At the DFT-r2SCAN level, intermetallic Pd4Pt5Al4 (space group I4/m) shows a formation enthalpy of -0.81 eV atom⁻¹. According to DFT-r2SCAN, intermetallic MgRuIn (space group Amm2) (-1.2% (001) biaxial strain) (remark: doubtful: the average over energy may be far from the value at the Fermi level itself, and can even change the other way) has a density of states within about 0.2 eV of the Fermi energy of 0.369 states/eV per atom. At the DFT-r2SCAN level, Al7BN8 (space group Cm) shows a mass-specific heat capacity at 300 K of 0.757 kJ/(kg K). At the r2SCAN+rVV10 level, Hf3Fe4Sn (space group R-3m) shows a harmonic mean of the directional hole effective masses of 0.369 m_0. According to HSEsol, the rubidium cadmium tin iodide Rb24Cd7SnI40 (space group I-4m2) has a magnetization M of 0.00 μB/atom. According to DFT-r2SCAN, intermetallic La9In2Sn (space group P4/mmm) has an elastic stiffness C11 of 61.6 GPa, an elastic stiffness C12 of 25.2 GPa, an elastic stiffness C13 of 26.4 GPa, an elastic stiffness C33 of 62.6 GPa, an elastic stiffness C44 of 28.6 GPa and an elastic stiffness C66 of 28.1 GPa. At the r2SCAN+rVV10 level, the rubidium lanthanum cerium telluride Rb4LaCe3Te8 (space group R-3m) shows a saturation magnetic polarisation Js of 0.018 T. At the DFT-r2SCAN level, KSrBe2(BO3)2F (space group P63/m) shows a F 2p PDOS per atom integrated over occupied states of 5.6 and an occupied F 2p band center relative to the valence band maximum of -4.00 eV. At the r2SCAN with HSE06 band edges level, a native titanium interstitial in TiSi2O6 (space group C2/c) (remark: further charges may be stable) shows a 0–0 transition energy for hole capture starting from charge state +2 of 3.03 eV, a relaxation energy for hole capture in charge state +2 of 0.64 eV, a ⟨ħω⟩ (h⁺ capture, initial q = +2) of 88 meV, a lower bound on the electron–phonon coupling strength (Huang–Rhys S) for hole capture at defect charge +2 of 7.2, a classical NMP hole-capture barrier (initial charge state +2) of 2.25 eV and a luminescence peak if a centre of charge +2 captures a hole radiatively of 2.39 eV. According to DFT-r2SCAN, the magnesium tantalum nitride MgTaN2 (space group P4/mmm) has a plasma frequency of 6.75 eV, a Fermi velocity vF (rms) of 10.2 ×10⁵ m/s, a ρλ of 11.2 ×10⁻¹⁶ Ω m², a plasma frequency along the direction where it is lowest of 6.52 eV, a ħω_p (max) of 6.86 eV and a best-axis ρλ of 11.0 ×10⁻¹⁶ Ω m². According to r2SCAN+rVV10, C15H5NO9Ru3S (space group P-1) has an E above hull of 247 meV/atom, a cohesive energy (E_coh) of 5.76 eV atom⁻¹ and a volumetric mass density of 2.34 g/cc. At the r2SCAN+U level, the hafnium titanium oxide HfTi3O5 (space group P21) shows a maximum local moment m_max of 0.62 μ_B, a saturation magnetic polarisation Js of 0.00 T and a magnitude of the spin polarization at the Fermi level of 0.00 %. At the DFT-HSE06 level, the barium copper hafnium selenide BaCu2HfSe4 (space group I222) shows a calculated band gap of 2.01 eV. At the r2SCAN + spin-orbit coupling level, holes in the valence band of copper magnesium tin sulfide Cu2MgSn3S8 (space group R-3m) (remark: The undoped crystal's own electrons and holes change the coefficient by 10 μV/K or more up to 10¹⁸ per cm³ at 600 K and up to 10¹⁹ at 900 K, and the second set's often at heavier doping and lower temperature too. Those values, of which some even have their sign reversed, hang on the gap, and on giving electrons and holes the same relaxation time. r2SCAN usually makes a gap too narrow. HSE06 gives these bands a gap of 1.40 eV) shows a Seebeck coefficient S at T = 300 K and doping concentration 1e+18 cm⁻³ of 716 μV K⁻¹, a Seebeck coefficient S at T = 300 K and doping concentration 1e+19 cm⁻³ of 518 μV K⁻¹, a Seebeck coefficient S at T = 300 K and doping concentration 1e+20 cm⁻³ of 321 μV K⁻¹ and a Seebeck coefficient S at T = 300 K and doping concentration 1e+21 cm⁻³ of 131 μV K⁻¹. According to DFT-r2SCAN, SrCaAuGa (space group Amm2) has a ρλ figure of merit along the worst transport axis of 32.4 ×10⁻¹⁶ Ω m². According to DFT-r2SCAN, the Ba3ZnON2 (110) surface (space group P4/mmm) (outermost layer Ba3ZnON2, subsurface Ba3ZnON2, from the bulk band edges) has a surface electron affinity (EA) of 2.00 eV. According to r2SCAN+rVV10, Ru(0001) on MgF2(100) (rutile structure) (remark: this method failed a lab check: a work of adhesion's change between two substrates) has an interfacial work of separation of 0.500 J m⁻², an interfacial work of adhesion (bounded above by 2γ of the metal) of 0.505 J m⁻² and a Young–Dupré contact angle of 148 degrees. According to HSE06 + spin-orbit coupling, the scandium osmium chloride Sc4OsCl4 (space group C2/c) has an intrinsic σ/τ at 600 K of 3.8e-05 ×10¹⁸ per Ω m s and an intrinsic σ/τ at 900 K of 0.0038 ×10¹⁸ per Ω m s. At the r2SCAN+rVV10 shifted to the HSE06 gap level, the barium nickel zirconium sulfide Ba2NiZrS5 (space group Cmc21) shows a calculated excess of the optical onset over the energy gap of 0.32 eV, a threshold energy for direct absorption of 10 per micrometer of 2.24 eV, a direct optical absorption coefficient α at λ = 589 nm of 2.1 per μm and an ideal solar cell efficiency for a 0.5 μm thick absorber with direct absorption only of 23.3 %. At the r2SCAN+rVV10 with HSE06 band edges level, a vacancy on the hydrogen sublattice in C15H10CdO6 (space group P2/c) (4g position (0.47, 0.07, 0.1), host decomposition products as atomic reservoirs) shows a defect formation enthalpy with the Fermi energy at midgap of 2.16 eV. At the HSE06 + spin-orbit coupling level, electrons as charge carriers in AgAsSe2 (space group R-3m) shows a highest power factor normalised by the relaxation time at 300 K with a Seebeck coefficient of magnitude no less than 100 microvolts per K of 24 ×10¹⁰ W/(m K² s). At the DFT-HSE06 level, the barium nickel gold phosphide BaNiAuP (space group P4/nmm) shows a calculated band gap of 0.00 eV. At the HSE06 + spin-orbit coupling level, electrons as charge carriers in Sr2ZnTeO6 (space group C2/m) shows a highest power factor normalised by the relaxation time at 300 K of 2.4 ×10¹⁰ W/(m K² s), a highest power factor normalised by the relaxation time at 600 K of 6.8 ×10¹⁰ W/(m K² s) and a highest power factor normalised by the relaxation time at 900 K of 12 ×10¹⁰ W/(m K² s). At the r2SCAN+U+rVV10 level, the rubidium lithium manganese iodide RbLiMn2I8 (space group P-3) shows a magnetization M of 0.67 μB/atom.